[HSE06+D3] CBiO3 (#166): calculated band gap = 2.60 eV